First-principles data

ThSi2 (space group I41/amd)
functional: r2SCAN meta-GGA
Fermi-level density of states: 0.68 per eV per atom

C14 Al2Hf (space group P6_3/mmc)
functional: r2SCAN meta-GGA
Fermi-level density of states: 0.28 per eV per atom

LaFe3Si2 (space group P63/mmc)
functional: r2SCAN meta-GGA
Fermi-level density of states: 0.51 per eV per atom

Al3IrSc3Si2 (space group P-62m)
functional: r2SCAN meta-GGA
Fermi-level density of states: 0.28 per eV per atom

Y3Ni3Zn8 (space group Immm)
functional: r2SCAN meta-GGA
Fermi-level density of states: 0.48 per eV per atom

La4As3Te (space group Pmmm)
functional: r2SCAN+rVV10
Fermi-level density of states: 0.28 per eV per atom

Al3Ge2RuY3 (space group P-62m)
functional: r2SCAN meta-GGA
Fermi-level density of states: 0.26 per eV per atom

Pd8Ga2Bi (space group C2/m)
functional: r2SCAN meta-GGA
Fermi-level density of states: 0.42 per eV per atom

MoTa2W (space group P4/mmm)
functional: r2SCAN meta-GGA
Fermi-level density of states: 0.69 per eV per atom

TaNi2Pt (space group I-4m2)
functional: r2SCAN meta-GGA
Fermi-level density of states: 0.41 per eV per atom

Bi4CaIn3 (space group C2/m)
functional: r2SCAN+rVV10
Fermi-level density of states: 0.44 per eV per atom

ThPt3Si (space group I4mm)
functional: r2SCAN meta-GGA
Fermi-level density of states: 0.36 per eV per atom

LaNb2Ni9 (space group R-3m)
functional: r2SCAN meta-GGA
Fermi-level density of states: 0.71 per eV per atom

Ge4IrPt (space group I4_1/amd)
functional: r2SCAN meta-GGA
Fermi-level density of states: 0.20 per eV per atom

BaCu2P2Sr (space group P-3m1)
functional: r2SCAN meta-GGA
Fermi-level density of states: 0.12 per eV per atom

Sc2CoInC (space group P4/mmm)
functional: r2SCAN meta-GGA
Fermi-level density of states: 0.48 per eV per atom

YNi2Zn5 (space group Immm)
functional: r2SCAN meta-GGA
Fermi-level density of states: 0.44 per eV per atom

Ag7Sr2 (space group Cmcm)
functional: r2SCAN meta-GGA
Fermi-level density of states: 0.35 per eV per atom

AgAl3Au4Y2 (space group P-4m2)
functional: r2SCAN meta-GGA
Fermi-level density of states: 0.57 per eV per atom

SrRhCuAs2 (space group I-4m2)
functional: r2SCAN meta-GGA
Fermi-level density of states: 0.61 per eV per atom

Co3Ni3V2 (space group Pmmm)
functional: r2SCAN meta-GGA
Fermi-level density of states: 0.58 per eV per atom

Zr3GeO (space group Cmcm)
functional: r2SCAN meta-GGA
Fermi-level density of states: 0.35 per eV per atom

Ag2NiO3 (space group P-3m1)
functional: r2SCAN+U
Fermi-level density of states: 0.37 per eV per atom

Ba4O12Sc3U (space group Im-3m)
functional: r2SCAN meta-GGA
Fermi-level density of states: 0.67 per eV per atom

Ge2PtRb (space group Cmcm)
functional: r2SCAN meta-GGA
Fermi-level density of states: 0.37 per eV per atom

Ta2TiW (space group Fm-3m)
functional: r2SCAN meta-GGA
Fermi-level density of states: 1.10 per eV per atom

Ca3Cu9Ga2 (space group Immm)
functional: r2SCAN meta-GGA
Fermi-level density of states: 0.41 per eV per atom

SiV2 (space group Pnma)
functional: r2SCAN meta-GGA
Fermi-level density of states: 0.51 per eV per atom

HfNb2Pd (space group P4mm)
functional: r2SCAN meta-GGA
Fermi-level density of states: 0.77 per eV per atom

C2CuSY4 (space group P-6m2)
functional: r2SCAN meta-GGA
Fermi-level density of states: 0.28 per eV per atom

La4Mn3RuSi4 (space group P-4m2)
functional: r2SCAN meta-GGA
Fermi-level density of states: 0.54 per eV per atom

Sc3Se2 (space group R-3m)
functional: r2SCAN meta-GGA
Fermi-level density of states: 0.50 per eV per atom